Computed values

PBEsol predicts that Fe2Co3Ni3 (Pmmm, #47) (remark: another spin order may be lower) has a net magnetic moment per formula unit of 11.91 μB.
r2SCAN predicts that SiTe (R3m) has a net magnetic moment per formula unit of 0.00 μB.
HSEsol predicts that AgCuBr2 (I-42d, #122) has a net magnetic moment per formula unit of 0.00 μB.
r²SCAN+rVV10 gives Cs3LaI4Br2 (P-4) a net magnetic moment per formula unit of 0.00 μB.
r²SCAN+rVV10 predicts that AuSbTe (C2/c, #15) has a net magnetic moment per formula unit of 0.00 μB.
r2SCAN predicts that ZrNi4Pd (F-43m, #216) has a net magnetic moment per formula unit of 1.24 μB.
PBEsol gives antiperovskite Co3PdN a net magnetic moment per formula unit of 4.95 μB.
r2SCAN predicts that Y2ZrO5 (Pnma, #62) has a net magnetic moment per formula unit of 0.00 μB.
HSE06 gives Co3Ag3Sn2 (P-4m2, #115) (remark: another spin order may be lower) a net magnetic moment per formula unit of 5.17 μB.
r2SCAN predicts that In3V5O14 (P31m, #157) has a net magnetic moment per formula unit of 0.00 μB.
PBE+D3(BJ) predicts that VSnS4 (P-3m1, #164) (remark: another spin order may be lower) has a net magnetic moment per formula unit of 1.00 μB.
r2SCAN predicts that ThFe2Co3 (Cmmm, #65) has a net magnetic moment per formula unit of 8.95 μB.
r2SCAN predicts that DyVO4 (Cmc21) (remark: 4f moments left out) has a net magnetic moment per formula unit of 0.00 μB.
r2SCAN predicts that GdHg3 (P63/mmc, #194) has a net magnetic moment per formula unit of 0.00 μB.
r2SCAN predicts that Na2Au (Pnma) has a net magnetic moment per formula unit of 0.00 μB.
PBE gives K2FeF6 (Fm-3m) a net magnetic moment per formula unit of 2.00 μB.
r2SCAN predicts that PdScF6 (P-1, #2) has a net magnetic moment per formula unit of 0.00 μB.
r2SCAN gives LiFe7Co16Sn7P (I4mm, #107) a net magnetic moment per formula unit of 42.00 μB.
r2SCAN gives Li4Pb2Si3O12 (R-3c) a net magnetic moment per formula unit of 0.00 μB.
r²SCANh predicts that Zn4Ga4Ti4Sn5SiO30 (Amm2, #38) has a net magnetic moment per formula unit of 0.00 μB.
r2SCAN predicts that NaTbO2 (I41/amd, #141) (remark: 4f moments left out) has a net magnetic moment per formula unit of 0.00 μB.
r²SCAN+U predicts that Na7Ni12Te6O36 (P2) (remark: the magnetic order is undecided) has a net magnetic moment per formula unit of 13.00 μB.
r2SCAN gives Li2Co2Pt5Ga3 (P4/nmm, #129) (remark: the magnetic order is undecided) a net magnetic moment per formula unit of 3.51 μB.
LDA+U predicts that Mn3FeGe2F12 (C2, #5) (remark: another spin order may be lower) has a net magnetic moment per formula unit of 19.00 μB.